- filled skutterudite UFe₄P₁₂: DFT (r2SCAN) B/G 1.30, P-wave velocity VP 7.63 km/s, shear wave velocity 4.70 km/s, average speed of sound 5.19 km/s, Debye temperature 646 K, minimum lattice thermal conductivity κ_min 1.7 W m⁻¹ K⁻¹
- Ta₆AgSn (Pm3̄, #200): SevenNet-0 (machine-learned potential) (remark: doubtful: the cell is unstable against strain in DFT) bulk modulus 204 GPa
- NiNbO₃ (P1̄, #2): r2SCAN+U (remark: without scattering by spins) κph,a (300 K, r2SCAN+U BTE) 10.42 W m⁻¹ K⁻¹, b-axis lattice thermal conductivity κl at room temperature from Boltzmann transport theory at the r²SCAN+U level 9.56 W m⁻¹ K⁻¹, κph ∥ c (300 K, BTE, r2SCAN with Hubbard U) 10.28 W m⁻¹ K⁻¹, lattice thermal conductivity along the most conductive direction at room temperature (BTE, r2SCAN+U) 10.44 W m⁻¹ K⁻¹, average lattice thermal conductivity of the isotopically pure crystal at room temperature (BTE, r2SCAN+U) 9.94 W m⁻¹ K⁻¹
- Ca(OH)Cl (P6₃mc, #186), F incorporated on the O sublattice: r2SCAN with HSE06 band edges (+/-) transition level above the valence band 4.02 eV, (+/-) transition level below the conduction band 2.88 eV
- Y2IrPdIn4 (Amm2): DFT (r2SCAN) (remark: metallic, and in good metals electrons carry most of the heat) B/G 2.62, P-wave velocity VP 4.06 km/s, shear wave velocity 2.04 km/s, average speed of sound 2.29 km/s, Debye temperature 244 K, minimum lattice thermal conductivity κ_min 0.58 W m⁻¹ K⁻¹
- Zn₅In₂Te₈(0 0 1) slab (P2, #3): r2SCAN+rVV10 (remark: may be polar) surface formation energy 0.68 J m⁻²
- In₂NpCl₈ (C2/m, #12): r2SCAN+rVV10 DOS effective mass md* of the conduction band 12 m_e, CB effective density of states at room temperature 1.1e+21 cm⁻³, energy offset of the next same-spin conduction band 0.02 eV, energy separation to the opposite-spin conduction band minimum 0.62 eV, hole effective mass mh* 2.4 m_e, hole DOS mass mdh 2.3 m_e
- Ni₄RhCu₄ (I4/mmm, #139): DFT (r2SCAN) C11 330 GPa, C12 82.6 GPa, C13 159 GPa, C33 244 GPa, C44 103 GPa, C66 31.3 GPa
- C₁₀H₁₂Cl₄CoN₂ (P1̄, #2): r2SCAN+rVV10 saturation magnetisation μ_0M_s 0.099 T
- Pt₃Ge₂ (Pnma, #62): DFT (r2SCAN) interband contribution to ε2 at 3 eV 14, interband contribution to ε2 at 5 eV 9.5
- CsPr(SO4)2 (Pnna): DFT (r2SCAN) rms atomic displacement of cesium per Cartesian direction at 0 K 0.048 Å, rms atomic displacement of praseodymium per Cartesian direction at 0 K 0.038 Å, rms atomic displacement of sulfur per Cartesian direction at 0 K 0.044 Å, rms atomic displacement of oxygen per Cartesian direction at 0 K 0.064 Å
- ScTi2N2 (Immm), Sc and Ti on each other's sites, charge: 0: DFT (r2SCAN) energy required to interchange two atoms on nearby lattice sites 0.40 eV